Formula, Space group, Method, Remark, Result
ErCuNiSi2, I-4m2, DFT (PBE), another spin order may be lower, total magnetic moment 2.61 μB/formula unit
KNaWCl6, P-31c, r2SCAN+U+rVV10, -, net moment per formula unit 2.00 μB
V4FeGe3, P-31m, DFT (PBEsol), -, total spin moment 0.00 μB per formula unit
SmPt2O4, I41/a, DFT (PBE), 4f moments left out, total spin moment 0.00 μB/formula unit
La3GaO6, Cmc21, r2SCAN+rVV10, -, total spin moment 0.00 μB/formula unit
Ag4Hf3S8, P4332, r2SCAN meta-GGA, -, total magnetic moment 0.00 μB per formula unit
Sr3LaWN5, P21, r2SCAN meta-GGA, -, magnetic moment 0.00 μB/formula unit
CeLi2In, Fm-3m, optPBE-vdW, another spin order may be lower, total spin moment 1.00 μB/formula unit
Sr2CaMnO6, Pm, r2SCAN+U, -, magnetic moment 1.0 μB/formula unit
Sr5NiCu4, Cmcm, r2SCAN meta-GGA, -, net magnetic moment 0.00 μB/formula unit
GaTaTe2, P-6m2, r2SCAN meta-GGA, -, total moment μ_tot 0.00 μB per formula unit
CoPO2Cl3, P21/c, r2SCAN+U+rVV10, -, net moment per formula unit 0.00 μB
LiMnAlF6, R3, DFT (PBE), -, total magnetic moment per formula unit 0.00 μB
FeSi-type CrSi, -, revPBE, -, magnetic moment per formula unit 0.57 μB
FeRuCu2O8, I-4, DFT (PBEsol), another spin order may be lower, magnetic moment per formula unit 0.99 μB
Ag4Fe2Sn2Se7S, Pm, r2SCAN+rVV10, -, total moment μ_tot 0.00 μB per formula unit
TlBiO2, I-4m2, r2SCAN+rVV10, -, magnetic moment 0.00 μB per formula unit
YZr2Ga, Cmcm, r2SCAN meta-GGA, -, total spin moment 0.00 μB per formula unit
Hf2VSSe5, P3m1, r2SCAN+D3(BJ), another spin order may be lower, net moment per formula unit 1.06 μB
pyrite-type SiP2, Pa-3, r2SCAN meta-GGA, -, total magnetic moment 0.00 μB/formula unit
FeCo2Pt, Cm, r2SCAN meta-GGA, another spin order may be lower, total spin moment 7.17 μB/formula unit
Pd4H3, Pm-3m, r2SCAN meta-GGA, -, total spin moment 0.00 μB/formula unit
LaTa7O19, Pm, HSE06 hybrid DFT, -, total spin moment 0.00 μB per formula unit
MnRh4Al3, I4/mmm, r2SCAN meta-GGA, -, magnetic moment 4.63 μB per formula unit
LiCa4In3, R32, r2SCAN meta-GGA, -, total magnetic moment 0.00 μB/formula unit
Ni3Zn, Pm-3m, r2SCAN meta-GGA, -, total magnetic moment 1.46 μB per formula unit
AsPS3, P1, r2SCAN+D4, -, magnetic moment per formula unit 0.00 μB
Sm6OsO12, R-3, r2SCAN meta-GGA, 4f moments left out; the magnetic order is undecided, total spin moment 2.00 μB per formula unit
FeNi5, P-6m2, WC, another spin order may be lower, magnetic moment 5.64 μB/formula unit
Ni4Mo3WO16, C2, HSE12, another spin order may be lower, total moment μ_tot 8.00 μB per formula unit
Cs2SrGe4, I-4, r2SCAN meta-GGA, -, total magnetic moment per formula unit 0.00 μB
Ru2Ni3Pt5Pd2, Imm2, HSE06 hybrid DFT, another spin order may be lower, total magnetic moment per formula unit 9.22 μB